DFT results

## HfAg2In (#225)
DFT (PBEsol) results
remark: doubtful: two programs disagree under PBEsol
λ_e-ph: 0.355

## AgSc2Au (#225), at the lattice parameters of MgSc2Au
DFT (PBEsol) results
remark: doubtful
λ_e-ph: 0.910
electron mean free path λ (300 K): 2.267 nm

## ordered Ta0.25Nb0.75 (#10), at the lattice parameters of TaMo3
DFT (PBEsol) results
λ_e-ph: 1.062
electron mean free path λ (300 K): 3.447 nm

## TiWSi4 (F222)
DFT (r2SCAN) results
λ_e-ph: 0.281
electron mean free path λ (300 K): 9.755 nm